First-principles data

compound; space group; theory; result
trigonal Sr10(AsO4)6S; P-3, no. 147; r2SCAN; "nearest neighbours (As–O) 1.69 Å; nearest neighbours (Sr–O) 2.49 Å; nearest neighbours (Sr–S) 3.09 Å"
orthorhombic Li4CaB10O16(OH)4; Pnc2, no. 30; r2SCAN; "nearest neighbours (H–O) 0.96 Å; nearest neighbours (B–O) 1.35 Å; nearest neighbours (Li–O) 1.93 Å; nearest neighbours (Ca–O) 2.38 Å"
monoclinic cesium rubidium actinium bromide (Cs2RbAcBr6); P21/c, no. 14; r²SCAN+rVV10; "nearest neighbours (Ac–Br) 3.02 Å; nearest neighbours (Rb–Br) 3.30 Å; nearest neighbours (Cs–Br) 3.58 Å"
orthorhombic HfNb2Mo2 intermetallic; Cmcm, no. 63; r2SCAN; "nearest neighbours (Nb–Mo) 2.69 Å; nearest neighbours (Hf–Mo) 2.84 Å"
orthorhombic VP3O9; P212121, no. 19; r²SCAN+U; "nearest neighbours (P–O) 1.48 Å; nearest neighbours (V–O) 1.98 Å"
monoclinic cesium hafnium bromide (CsHf2Br9); P2/c, no. 13; r²SCAN+rVV10; "nearest neighbours (Hf–Br) 2.49 Å; nearest neighbours (Cs–Br) 3.74 Å"
hexagonal V5P3N; P63/mcm, no. 193; r2SCAN; "nearest neighbours (V–N) 2.02 Å; nearest neighbours (V–P) 2.40 Å"
hexagonal Sc5MgSn3 intermetallic; P63/mcm, no. 193; r2SCAN; "nearest neighbours (Sc–Sn) 2.93 Å; nearest neighbours (Sc–Mg) 3.01 Å; nearest neighbours (Sc–Sc) 3.09 Å"